Rb₆InP₃S₁₄ [C2/c] was studied in r²SCAN+rVV10, where its cell volume equals 2651 Å³ and its number of formula units Z equals 4.

In₂Al₄As₃PSb₂ [C2] was studied in PET-MAD-S 1.6 (machine-learned potential), where its cell volume (24 atoms) equals 628.7 Å³ and its volume per atom equals 26.20 Å³.

C20H8N2S4 [P21/c] was studied in r²SCAN+D3(BJ), where its cell volume (Z = 2) equals 783.5 Å³ and its volume per atom equals 11.52 Å³.

Within r2SCAN meta-GGA, Zr₅CuSb₃ [P6₃/mcm] is found to have a cell volume (18 atoms) of 374.0 Å³ and a volume per atom of 20.78 Å³.

Within r2SCAN meta-GGA, Ag₃Cu₂Au₃S₄ [R-3m] is found to have a cell volume (hexagonal axes) of 1407 Å³ and a number of atoms in the cell of 72.

Within r2SCAN meta-GGA, AuHf₃₀SbC₁₅TeBr₂₈ [Cm] is found to have a cell volume (Z = 2) of 3978 Å³.

Y₂O [Fddd] was studied in DFT (PBEsol), where its cell volume equals 465.8 Å³ and its number of formula units Z equals 8.

SrAl₂TiO₆ [I-42m] was studied in rigid-ion Morse (force field) (remark: doubtful: it relaxed to a cell whose proportions differ from the given one's by over 8%), where its cell volume (Z = 2) equals 211.0 Å³.

Within DFT (PBEsol), Hf2Ru2VN5 [I4/mmm] is found to have a cell volume of 203.4 Å³, a number of formula units Z of 2 and a volume per atom of 10.17 Å³.

SrY8Co4 [I4/m] was studied in r2SCAN meta-GGA, where its cell volume (26 atoms) equals 738.7 Å³.

Ga₂TeS [P4/mmm] was studied in MACE-MPA-0 (machine-learned potential), where its cell volume equals 91.46 Å³ and its number of formula units Z equals 1.

Within DFT (PBE), Pt2GeSi [Pmma] is found to have a cell volume of 125.0 Å³, a number of formula units Z of 2 and a volume per atom of 15.63 Å³.

Within r²SCAN+rVV10, Hg₃Se₂Br₂ [I2₁3] is found to have a cell volume of 814.5 Å³, a number of atoms in the cell of 28 and a volume per atom of 29.09 Å³.

Sc₂ZrIn [Pmm2] was studied in DFT-LDA, where its cell volume (4 atoms) equals 85.89 Å³.

Within PET-OMat-S (machine-learned potential), Zn4GeTeSe4 [I4/m] is found to have a cell volume of 420.2 Å³ and a number of formula units Z of 2.

Within DFT (PBEsol), NaMg₂InSe₃S [Cm] is found to have a cell volume of 433.0 Å³, a number of atoms in the cell of 16 and a volume per atom of 27.06 Å³.